- lutetium(III) telluride (Lu2Te3) [P21/m, #11]: PET-MAD-S 1.6 (machine-learned potential) cell volume 333.8 Å³, number of atoms in the cell 10
- titanium phosphide (TiP) [Fm-3m, #225]: DFT-PBEsol cell volume (8 atoms) 119.8 Å³
- Ti3Mo2Rh [P4/mmm, #123]: DFT-r2SCAN cell volume 92.31 Å³, number of atoms in the cell 6, volume per atom 15.38 Å³
- K2LiGaP2 [Ibam, #72]: DFT-PBE cell volume 568.3 Å³, number of atoms in the cell 24